r2SCAN+rVV10 predicts that F-43m BeTe(110) on P-4m2 AlInAs2(100) [zincblende (110)], fit 2 (remark: not checked against measurements) has a VBO (BeTe relative to AlInAs2) of -0.15 eV and a CBO (BeTe relative to AlInAs2) of 0.75 eV.

r2SCAN gives the Si 2p core level of Sr2Sc2Si2O in I4/mmm (reference: silicon, in space group 227) a binding energy relative to the Fermi level of 97.63 eV, a XPS chemical shift of -1.16 eV, an initial-state shift of -0.78 eV and a final-state contribution to the core-level shift of -0.38 eV.

HSE06+SOC gives conduction-band electrons in Ag6GeO8S in I41/amd, #141 a maximum S²σ/τ at 300 K of 3.3 ×10¹⁰ W/(m K² s), a maximum S²σ/τ at 600 K of 8.7 ×10¹⁰ W/(m K² s) and a maximum S²σ/τ at 900 K of 16 ×10¹⁰ W/(m K² s).

r2SCAN predicts that MgV4S8 in P-1 has an E_hull of 7 meV atom⁻¹, a cohesive energy of 4.60 eV/atom and a density of 3.38 g/cc.

r2SCAN with HSE06 band edges predicts that an Al dopant on a Mg site (Al_Mg) in magnesium selenate in Pnma, #62 (in equilibrium with the phases into which the crystal would decompose) has a defect formation energy ΔHD,q (q = +1, EF = EV) of -1.66 eV, a defect formation energy ΔHD,q (q = -1, EF = EV) of 6.18 eV, a defect formation energy ΔHD,q (q = -2, EF = EV) of 10.97 eV and a defect formation energy ΔHD,q (q = -3, EF = EV) of 16.08 eV.

r2SCAN predicts that Fe2Ga2Si in C2/m, #12 (remark: doubtful: the cells may be in different spin or electronic states, so their differences needn't come from the stated change) has a highest phonon frequency at q = 0 for the cell used in the calculation of 402.5 1/cm.

r2SCAN+rVV10 gives Br6NaSnTl in P-31c, #163 a Vzz(Na) of 0.25 ×10²¹ V/m², an EFG asymmetry (Na) of 0.00, an absolute value of eQV_zz/h at the sodium nucleus of 0.623 MHz, a highest nuclear quadrupole resonance frequency of sodium of 0.311 MHz, a Vzz(Tl) of -0.53 ×10²¹ V/m² and an EFG asymmetry (Tl) of 0.00.

r2SCAN+SOC predicts that orthorhombic copper monosulfide (remark: The undoped crystal's own electrons and holes change the coefficient by 10 μV/K or more up to 10²¹ per cm³ at 300 K, up to 10²¹ at 600 K and up to 10²¹ at 900 K, and the second set's often at heavier doping and lower temperature too. Those values hang on the overlap, and on giving electrons and holes the same relaxation time. r2SCAN can close a real gap. HSE06 gives these bands no gap) has an undoped thermopower at 600 K with ∇T along c of 17 μV K⁻¹ and an undoped thermopower at 900 K with ∇T along c of 29 μV K⁻¹.